Calculated properties

amorphous Fe73Si14Zr13
functional: DFT-r2SCAN
remark: a learned potential made the glass
mass density ρm: 7.068 g/cm3
average coordination number: 12.495
avg. bond length: 2.664 angstrom
formation energy relative to the pure elements: -0.074 eV/atom

Ta2TiSiC4 in P3m1
functional: DFT-r2SCAN
mass per unit volume: 7.831 g/cm3
mean nearest-neighbour (NN) spacing: 1.997 angstrom
length of lattice vector a: 3.324 angstrom
lattice parameter c: 10.77 angstrom
avg. NN distance at the Ta site (4 neighbors): 2.063 angstrom

LiPd2Be15 in P3m1
functional: DFT-r2SCAN
mass per unit volume: 3.68 g/cm3
ΔE vs. competing phases: 22 meV atom⁻¹
crystal binding energy relative to isolated atoms: 3.90 eV/atom
density of states at the Fermi level: 0.15 per eV per atom

sigma-Ni2P2O7
functional: r²SCAN+U
mass per unit volume: 4.23 g/cm3
ΔE vs. competing phases: -14 meV atom⁻¹
observed: Ni2P2O7 (β, C2/m): density 4.1698 g/cm³ (single crystal, 853 K, X-ray density, high-temperature Weissenberg X-ray)

K2Ba6Cr2ZrTiRu4O24 in C2/m
functional: DFT-r2SCAN
mass per unit volume: 6.30 g/cm3
ΔE vs. competing phases: 52 meV atom⁻¹
crystal binding energy relative to isolated atoms: 5.53 eV/atom

LaTl2 in P63/mmc
functional: DFT-PBEsol
mass per unit volume: 10.62 g/cm3
ΔE vs. competing phases: 76 meV atom⁻¹
density of states at the Fermi level: 0.62 per eV per atom

Hf6Si in I4/mcm, no spin
functional: DFT-r2SCAN
mass per unit volume: 12.40 g/cm3
crystal binding energy relative to isolated atoms: 6.37 eV/atom
density of states at the Fermi level: 0.79 per eV per atom

Zn3TeO6 in C2/c
functional: DFT-r2SCAN
mass per unit volume: 6.07 g/cm3
ΔE vs. competing phases: -48 meV atom⁻¹
crystal binding energy relative to isolated atoms: 3.85 eV/atom